| Crystal | Space group | Theory | Result |
|---|---|---|---|
| Nb9O18I10 | P-1 | r2SCAN+rVV10 | volume of the unit cell (74 atoms) 1550 Å³ |
| β-tellurium trioxide | - | GGA-PBEsol | volume of the unit cell (hexagonal axes, Z = 6) 280.5 Å³ |
| Al4P3As | P3m1 | HSE | unit cell volume 168.3 Å³; number of atoms in the cell 8; volume per atom 21.04 Å³ |
| rhombohedral Cd3Hg2Se5 | R3m | GGA-PBEsol | unit-cell volume (hexagonal axes) 857.5 Å³; number of formula units Z 3 |
| AlB2-type LuB2 | P6/mmm | r2SCAN+SOC | conventional cell volume (3 atoms) 33.23 Å³ |
| tetragonal Mo3Ta | P4/nmm | EAM (force field) | cell volume 128.9 Å³; number of formula units Z 2 |
| tetragonal BiGaCo2Nb2 | I-42d | r2SCAN+rVV10 | volume of the unit cell 402.7 Å³; number of atoms in the cell 24 |
| orthorhombic TaZrN3 | Pnma | GGA-PBEsol | unit-cell volume (20 atoms) 210.2 Å³ |
| orthorhombic PdY | Cmcm | HSE | unit-cell volume (Z = 4) 179.7 Å³; volume per atom 22.46 Å³ |
| orthorhombic Ru2Si | Pnma | BEEF-vdW | conventional cell volume 160.0 Å³; number of atoms in the cell 12 |
| orthorhombic GaInCr2O8 | Imm2 | HISS | unit-cell volume 242.0 Å³; number of formula units Z 2; volume per atom 10.08 Å³ |
| Li2Ni7Ga3 | Fmmm | r²SCAN | volume of the unit cell 533.8 Å³; number of atoms in the cell 48; volume per atom 11.12 Å³ |
| rhombohedral RbNCO | R3m | GGA-PBEsol | conventional cell volume (hexagonal axes, 12 atoms) 272.1 Å³; volume per atom 22.68 Å³ |
| CSi9 | I-4 | PET-MAD-S 1.6 (machine-learned potential) | cell volume (20 atoms) 353.1 Å³ |
| orthorhombic MnCa2O3Br | Cmcm | GGA-PBE | unit-cell volume 436.2 Å³; number of atoms in the cell 28 |
| tetragonal Ni3Cr | P4/mmm | GAM | unit cell volume 43.76 Å³; number of atoms in the cell 4; volume per atom 10.94 Å³ |
| trigonal BiHfLaO6 | P312 | r²SCAN | conventional cell volume 135.9 Å³; number of formula units Z 1 |
| beta-tridymite silica | P63/mmc | PET-OMAD-S (machine-learned potential) | unit cell volume (Z = 4) 205.6 Å³ |
| tetragonal AlInSc2N4 | P4mm | MACE-MPA-0 (machine-learned potential) | conventional cell volume 90.29 Å³; number of formula units Z 1; volume per atom 11.29 Å³ |
| Li2SnGeS4 | Cm | GGA-PBEsol | conventional cell volume (16 atoms) 329.3 Å³ |
| ZnTe | F-43m | GGA-PBEsol | unit-cell volume (Z = 4) 223.7 Å³ |
| orthorhombic Ni3Ru3Fe2 | Pmmm | PET-OMat-S (machine-learned potential) | cell volume V (8 atoms) 97.49 Å³ |
| orthorhombic Ir5V | Amm2 | GGA-PBEsol | unit-cell volume (Z = 2) 166.0 Å³; volume per atom 13.83 Å³ |
| monoclinic CuRhMg5 | C2/m | SOGGA | unit cell volume (14 atoms) 261.7 Å³; volume per atom 18.70 Å³ |
| CdGa2SiAs4 | I-42m | MACE-MPA-0 (machine-learned potential) | cell volume V 389.3 Å³; number of atoms in the cell 16 |
| monoclinic Sn2CdPbS4 | Pm | r2SCAN+rVV10 | unit cell volume (Z = 1) 191.7 Å³ |
| zinc-blende BP | F-43m | PBEsol+D3(BJ) | conventional cell volume (8 atoms) 90.59 Å³ |
| orthorhombic aluminum tungstate | - | rVV10 | volume of the conventional unit cell (Z = 4) 1072 Å³ |
| rhombohedral RhZnF6 | R-3 | GGA-PBEsol | unit cell volume (hexagonal axes) 295.1 Å³; number of formula units Z 3 |
| Zr2SiC | P63/mmc | HSE | unit cell volume (8 atoms) 128.0 Å³ |
| hexagonal Tl7Ag3 | P63mc | r²SCAN | cell volume V 522.4 Å³; number of atoms in the cell 20 |
| tetragonal Li5ClBr4 | I4/mmm | PBEsol+D3 | volume of the unit cell 378.7 Å³; number of formula units Z 2 |